Calculated properties

According to PBEsol, Sc2AgCuCl8 (space group P-4) has a cell volume V (12 atoms) of 329.0 Å³.
According to r2SCAN+rVV10, ScZr2Ni2 (space group P4/mbm) has a cell volume V of 175.0 Å³ and a number of formula units Z of 2.
At the PBEsol level, Sn8Ge4Pb3Si (space group Pm) shows a cell volume V of 508.0 Å³ and a number of formula units Z of 1.
According to r2SCAN, Co3Au3Ag2 (space group Pm) has a cell volume V of 124.6 Å³, a number of formula units Z of 1 and a volume per atom of 15.57 Å³.
According to r2SCAN, InMoS2 (space group R3m) has a cell volume V (hexagonal axes) of 244.7 Å³ and a number of atoms in the cell of 12.
According to PET-OMAD-S (machine-learned potential), α-lanthanum metaborate has a cell volume V of 433.2 Å³ and a number of formula units Z of 4.
According to r2SCAN+D3(BJ), Si4S7O (space group P1) has a cell volume V of 248.8 Å³ and a number of formula units Z of 1.
According to SevenNet-0 (machine-learned potential), YScCu2Ga2 (space group P-3m1) has a cell volume V (Z = 1) of 107.0 Å³ and a volume per atom of 17.84 Å³.
According to LDA, KLaCu2Sb2 (space group P-3m1) has a cell volume V (6 atoms) of 151.3 Å³.
According to PBEsol, Ca3Ag6Sn4Si2 (space group C2/m) has a cell volume V (30 atoms) of 662.9 Å³ and a volume per atom of 22.10 Å³.
At the r2SCAN+U+rVV10 level, CoO(CO2)F (space group P4/nmm) shows a cell volume V (Z = 2) of 143.6 Å³.
At the r2SCAN level, LiHSe (space group Cc) shows a cell volume V of 217.3 Å³ and a number of atoms in the cell of 12.